{"compound": "MnInAlF6", "space_group": "P312", "method": "r²SCAN+U", "V_zz(Mn) [×10²¹ V/m²]": 3.41, "electric field gradient asymmetry η at the manganese nucleus": 0.00, "magnitude of the Mn quadrupole coupling constant [MHz]": 27.2, "highest NQR transition frequency for Mn [MHz]": 8.16, "V_zz(In) [×10²¹ V/m²]": -2.38, "electric field gradient asymmetry η at the indium nucleus": 0.00}
{"compound": "MgPdIn", "space_group": "I4mm, No. 107", "method": "DFT (r2SCAN)", "V_zz(Mg) [×10²¹ V/m²]": 0.39, "electric field gradient asymmetry η at the magnesium nucleus": 0.00, "magnitude of the Mg quadrupole coupling constant [MHz]": 1.87, "highest NQR transition frequency for Mg [MHz]": 0.561, "V_zz(Pd) [×10²¹ V/m²]": -2.12, "electric field gradient asymmetry η at the palladium nucleus": 0.00}
{"compound": "Na1.5Li1.5InF6 garnet", "method": "DFT (r2SCAN)", "V_zz(Na) [×10²¹ V/m²]": -0.37, "electric field gradient asymmetry η at the sodium nucleus": 0.65, "magnitude of the Na quadrupole coupling constant [MHz]": 0.920, "highest NQR transition frequency for Na [MHz]": 0.491, "V_zz(Li) [×10²¹ V/m²]": -0.06, "electric field gradient asymmetry η at the lithium nucleus": 0.00}
{"compound": "RbMnBrCl2", "space_group": "R-3m, No. 166", "method": "r²SCAN+U+rVV10", "V_zz(Br) [×10²¹ V/m²]": 19.8, "electric field gradient asymmetry η at the bromine nucleus": 0.07, "magnitude of the Br quadrupole coupling constant [MHz]": 148, "highest NQR transition frequency for Br [MHz]": 74.0, "V_zz(Cl) [×10²¹ V/m²]": -5.37, "electric field gradient asymmetry η at the chlorine nucleus": 0.63}